{"compound": "CaNb3O6", "space_group": "Immm", "method": "DFT (r2SCAN)", "percent change in lattice parameter a per 1% change in volume": 0.47, "axial strain ε_b (%) at a volume strain of 1%": 0.28, "per cent change in c-axis length for a unit-cell volume change of 1 per cent": 0.25}